Calculated properties

According to DFT-r2SCAN, tetragonal boropollucite CsSi2BO6 has a cell volume V of 2205 Å³, a number of atoms in the cell of 160 and a volume per atom of 13.78 Å³. At the r2SCAN+D3(BJ) level, K2SeS (space group #186) shows a cell volume V (8 atoms) of 247.5 Å³ and a volume per atom of 30.94 Å³. At the DFT-r2SCAN level, Bi2Cd2NaK3O (space group #71) shows a cell volume V (18 atoms) of 513.2 Å³ and a volume per atom of 28.51 Å³. According to DFT (LDA), CuAs2 (space group Pnnm) has a cell volume V (Z = 2) of 104.3 Å³ and a volume per atom of 17.38 Å³. At the DFT (LDA) level, PbMg3O4 (space group #107) shows a cell volume V of 259.3 Å³ and a number of formula units Z of 2. At the SevenNet-0 (machine-learned potential) level, GaInZn4O7 (space group #194) shows a cell volume V of 320.2 Å³, a number of formula units Z of 2 and a volume per atom of 12.32 Å³. At the PET-OMAD-S (machine-learned potential) level, ZnMg5O6 (space group #164) shows a cell volume V (Z = 1) of 113.2 Å³. According to r2SCAN+rVV10, zinc-blende SnC has a cell volume V of 127.7 Å³ and a number of formula units Z of 4. According to PET-MAD-S 1.6 (machine-learned potential), Pb2CGe (space group #160) has a cell volume V (hexagonal axes) of 303.3 Å³, a number of atoms in the cell of 12 and a volume per atom of 25.27 Å³. According to GFN1-xTB (tight binding), Co4IrSi10 (space group C2/m) has a cell volume V (30 atoms) of 426.7 Å³. At the DFT-r2SCAN level, CuGaC4N4 (space group P-43m) shows a cell volume V of 196.2 Å³ and a number of atoms in the cell of 10. At the EAM (force field) level, Au2Mo3Ta (space group #38) (remark: doubtful: it relaxed to a cell whose proportions differ from the given one's by over 8%) shows a cell volume V (12 atoms) of 201.3 Å³. According to DFT-PBE, Mo2Ta4SiCN4 (space group #44) has a cell volume V of 299.7 Å³ and a number of atoms in the cell of 24. According to DFT-PBEsol, WTi5 (space group #2) has a cell volume V of 97.97 Å³, a number of atoms in the cell of 6 and a volume per atom of 16.33 Å³. At the DFT-PBEsol level, hexacelsian (Al2BaSi2O8) (space group #147) shows a cell volume V (Z = 1) of 190.3 Å³. At the vdW-DF-cx level, rock-salt BaO (space group #225) shows a cell volume V of 166.3 Å³, a number of atoms in the cell of 8 and a volume per atom of 20.79 Å³. According to DFT (LDA), ZnMnCdSe3 (space group #44) (remark: not the ground state) has a cell volume V (12 atoms) of 295.3 Å³ and a volume per atom of 24.61 Å³. At the DFT-PBEsol level, CuNaS (space group #129) shows a cell volume V of 97.89 Å³ and a number of atoms in the cell of 6. At the DFT-r2SCAN level, Co20Mn18ThLu (space group #87) shows a cell volume V (Z = 2) of 977.6 Å³. According to r2SCAN+rVV10, Pb2Cs2O3 (space group #199) has a cell volume V of 730.0 Å³ and a number of atoms in the cell of 28. According to MACE-MPA-0 (machine-learned potential), AlScGa2O6 (space group #146) has a cell volume V (hexagonal axes, Z = 3) of 302.7 Å³ and a volume per atom of 10.09 Å³. At the DFT-PBEsol level, Cd5SSe4 (space group #8) shows a cell volume V of 550.6 Å³ and a number of formula units Z of 2. According to DFT-PBEsol, ZnHgSSe (space group #8) has a cell volume V of 380.5 Å³, a number of formula units Z of 4 and a volume per atom of 23.78 Å³. According to PET-OMat-S+D3(BJ) (machine-learned potential), SnSSe (space group #8) has a cell volume V of 437.8 Å³ and a number of formula units Z of 6. At the MS-PBEl level, Al5Ag3 (space group #47) shows a cell volume V of 132.9 Å³ and a number of formula units Z of 1. According to vdW-DF2, Ni4La4As2SbP (space group #44) has a cell volume V (24 atoms) of 552.4 Å³. At the vdW-DF3-opt2 level, α-BeH2 shows a cell volume V of 274.7 Å³ and a number of atoms in the cell of 36. According to DFT-r2SCAN, A15 V3Sb has a cell volume V (8 atoms) of 118.0 Å³. At the r2SCAN+rVV10 level, Sn3Zn3P4 (space group #115) shows a cell volume V (Z = 8) of 1754 Å³. At the DFT-PBEsol level, NbRuSr2O6 (space group #123) shows a cell volume V (10 atoms) of 124.5 Å³. According to DFT-r2SCAN, Cu2HgBaP2 (space group #164) has a cell volume V of 118.5 Å³, a number of formula units Z of 1 and a volume per atom of 19.75 Å³. At the MACE-MPA-0 (machine-learned potential) level, Pd3CoTi8 (space group #123) shows a cell volume V of 187.1 Å³, a number of formula units Z of 1 and a volume per atom of 15.59 Å³.